crystal & functional & remark & result & measured \\
\hline
Pcca BiGaO₃(010) on P6₃/mmc K₃P(10-10) & r²SCAN+rVV10 with HSE06 band edges & - & barrier height for holes going from BiGaO₃ to K₃P -2.46 eV; barrier height for electrons going from K₃P to BiGaO₃ -0.39 eV & - \\
Fd-3m Si(100) on Pnnm OsP2(010), fit 3 & r²SCAN+rVV10 with HSE06 band edges & - & barrier height for holes going from Si to OsP₂ 0.922 eV; barrier height for electrons going from OsP₂ to Si 0.661 eV & - \\
P21/c Ag2SiS3(001) on Fm-3m CaO(100) & r²SCAN+rVV10 with HSE06 band edges & - & barrier height for holes going from Ag₂SiS₃ to CaO 0.12 eV; barrier height for electrons going from CaO to Ag₂SiS₃ -2.68 eV & - \\
Fm-3m CsF(100) on R3c Ag₃AsS₃(11-20) & r²SCAN+rVV10 with HSE06 band edges & - & barrier height for holes going from CsF to Ag₃AsS₃ -2.74 eV; barrier height for electrons going from Ag₃AsS₃ to CsF 2.83 eV & - \\
F-43m CdTe(110) on F-43m InSb(110) & r²SCAN+rVV10 with HSE06 band edges & - & barrier height for holes going from CdTe to InSb -0.737 eV & the interface of InSb with CdTe: valence band offset = 0.87 eV (in size) \\
R-3m RbLuO₂(0001) on P4₂/mnm ZnF₂(101) & r²SCAN+rVV10 with HSE06 band edges & - & barrier height for holes going from RbLuO₂ to ZnF₂ 4.89 eV; barrier height for electrons going from ZnF₂ to RbLuO₂ 3.91 eV & - \\
F-43m SiGe(110) on Cmcm Ca₃VN₃(001) & r²SCAN+rVV10 with HSE06 band edges & - & barrier height for holes going from SiGe to Ca₃VN₃ 1.10 eV; barrier height for electrons going from Ca₃VN₃ to SiGe 0.20 eV & - \\
Fm-3m KBr(110) on R-3c Al₂O₃(01-12) & r²SCAN+rVV10 with HSE06 band edges & - & barrier height for holes going from KBr to Al₂O₃ 0.728 eV; barrier height for electrons going from Al₂O₃ to KBr -1.95 eV & - \\
Immm LiC(011) on Pbcn MgTe₂O₅(001) & r²SCAN+rVV10 with HSE06 band edges & - & barrier height for holes going from LiC to MgTe₂O₅ -1.08 eV; barrier height for electrons going from MgTe₂O₅ to LiC 0.291 eV & - \\
P4₁2₁2 SiO₂(101) on Pna2₁ ZnGeN₂(010) & r²SCAN+rVV10 with HSE06 band edges & - & barrier height for holes going from SiO₂ to ZnGeN₂ -1.81 eV; barrier height for electrons going from ZnGeN₂ to SiO₂ 2.48 eV & - \\
P4₂/mnm ZnSb₂O₆(100) on I4/mmm Ba₂ZnN₂(001) & r²SCAN+rVV10 with HSE06 band edges & - & barrier height for holes going from ZnSb₂O₆ to Ba₂ZnN₂ -2.97 eV; barrier height for electrons going from Ba₂ZnN₂ to ZnSb₂O₆ -1.35 eV & - \\
P4₂/mnm MgF₂(110) on Pn-3m SiC₂N₄(110) & r²SCAN+rVV10 with HSE06 band edges & - & barrier height for holes going from MgF₂ to SiC₂N₄ -1.56 eV; barrier height for electrons going from SiC₂N₄ to MgF₂ 2.51 eV & - \\
I-42d CuAlSe₂(110) on P-4m2 Ga₂AsP(100) [zincblende (110)] & r²SCAN+rVV10 with HSE06 band edges & not checked against measurements & barrier height for holes going from CuAlSe₂ to Ga₂AsP -0.51 eV; barrier height for electrons going from Ga₂AsP to CuAlSe₂ 0.04 eV & - \\
I-42d CdSnAs₂(100) on I-42d MgGeAs₂(001) & r²SCAN+rVV10 & not checked against measurements & barrier height for holes going from CdSnAs₂ to MgGeAs₂ 0.14 eV; barrier height for electrons going from MgGeAs₂ to CdSnAs₂ -1.07 eV & - \\
Fd-3m ZnGa₂O₄(100) on P-1 Nb₂Se₉(001) & r²SCAN+rVV10 with HSE06 band edges & - & barrier height for holes going from ZnGa₂O₄ to Nb₂Se₉ -3.50 eV; barrier height for electrons going from Nb₂Se₉ to ZnGa₂O₄ -0.57 eV & - \\
Cmm2 V₂MoO₈(010) on Pnma MoO₃(100) & r²SCAN+rVV10 with HSE06 band edges & - & barrier height for holes going from V₂MoO₈ to MoO₃ 1.92 eV; barrier height for electrons going from MoO₃ to V₂MoO₈ 0.661 eV & - \\
Fm-3m MgS(100) on Cmc2₁ Ag₅SbS₄(010) & r²SCAN+rVV10 with HSE06 band edges & - & barrier height for holes going from MgS to Ag₅SbS₄ -0.214 eV; barrier height for electrons going from Ag₅SbS₄ to MgS 2.14 eV & - \\
P63mc GaN(10-10) on R-3m NaRhO2(0001) & r²SCAN+rVV10 with HSE06 band edges & - & barrier height for holes going from GaN to NaRhO₂ -1.90 eV; barrier height for electrons going from NaRhO₂ to GaN -1.95 eV & - \\
Fm-3m ThO₂(110) on I-42d CuGaSe₂(110) & r²SCAN+rVV10 with HSE06 band edges & - & barrier height for holes going from ThO₂ to CuGaSe₂ -2.96 eV; barrier height for electrons going from CuGaSe₂ to ThO₂ 1.71 eV & - \\
Pa-3 RuSe₂(100) on I-42d AgGaS₂(101) & r²SCAN+rVV10 with HSE06 band edges & - & barrier height for holes going from RuSe₂ to AgGaS₂ -0.0525 eV; barrier height for electrons going from AgGaS₂ to RuSe₂ -1.10 eV & - \\
F-43m GaAs(111)B on F-43m InP(111)A, fit 3 & r²SCAN+rVV10 with HSE06 band edges & - & barrier height for holes going from GaAs to InP 0.437 eV; barrier height for electrons going from InP to GaAs 0.360 eV & the interface of InP with GaAs: conduction band offset = 0.43 eV (in size) \\
P-42₁m BaS₃(100) on P2₁/m V₂O₅(001) & r²SCAN+rVV10 with HSE06 band edges & - & barrier height for holes going from BaS₃ to V₂O₅ 1.65 eV; barrier height for electrons going from V₂O₅ to BaS₃ 1.27 eV & - \\
Pnma MoO3(100) on F-43m ZnSe(110) & r²SCAN+rVV10 with HSE06 band edges & - & barrier height for holes going from MoO₃ to ZnSe -2.97 eV; barrier height for electrons going from ZnSe to MoO₃ -2.11 eV & - \\
F-43m ZnS(110) on P2₁ Te₂O₅(001) & r²SCAN+rVV10 with HSE06 band edges & - & barrier height for holes going from ZnS to Te₂O₅ 2.02 eV; barrier height for electrons going from Te₂O₅ to ZnS 2.09 eV & - \\
I4/mmm K₂HgO₂(001) on F-43m GaAs(110) & r²SCAN+rVV10 with HSE06 band edges & - & barrier height for holes going from K₂HgO₂ to GaAs 0.475 eV; barrier height for electrons going from GaAs to K₂HgO₂ 2.46 eV & - \\
Pnma SrZrO₃(001) on Fm-3m Mg₂Sn(110) & r²SCAN+rVV10 with HSE06 band edges & - & barrier height for holes going from SrZrO₃ to Mg₂Sn -4.78 eV; barrier height for electrons going from Mg₂Sn to SrZrO₃ 0.480 eV & - \\
P4₂/mnm SnO₂(110) on 4H SiC(10-10) & r²SCAN+rVV10 with HSE06 band edges & - & barrier height for holes going from SnO₂ to SiC -2.14 eV; barrier height for electrons going from SiC to SnO₂ -2.42 eV & - \\
Fm-3m LiCl(100) on I-42d CuGaSe₂(103) & r²SCAN+rVV10 with HSE06 band edges & - & barrier height for holes going from LiCl to CuGaSe₂ -3.19 eV; barrier height for electrons going from CuGaSe₂ to LiCl 3.34 eV & - \\
P-4m2 AlInP₂(112) [zincblende (110)] on P-4m2 InGaP₂(112) [zincblende (110)], lattice match 2 & r²SCAN+rVV10 & not checked against measurements & barrier height for holes going from AlInP₂ to InGaP₂ -0.24 eV; barrier height for electrons going from InGaP₂ to AlInP₂ 0.18 eV & - \\
I-42d CuAlS₂(110) on F-43m GaP(110) & r²SCAN+rVV10 with HSE06 band edges & not checked against measurements & barrier height for holes going from CuAlS₂ to GaP -0.60 eV; barrier height for electrons going from GaP to CuAlS₂ 0.32 eV & - \\
P-4m2 InGaP₂(100) [zincblende (110)] on P-4m2 AlInAs₂(100) [zincblende (110)] & HSE06 & not checked against measurements & barrier height for holes going from InGaP₂ to AlInAs₂ -0.28 eV; barrier height for electrons going from AlInAs₂ to InGaP₂ 0.11 eV & - \\
F-43m CdTe(110) on Pnma PbBi₂S₄(001) & r²SCAN+rVV10 with HSE06 band edges & - & barrier height for holes going from CdTe to PbBi₂S₄ 0.410 eV; barrier height for electrons going from PbBi₂S₄ to CdTe 0.420 eV & - \\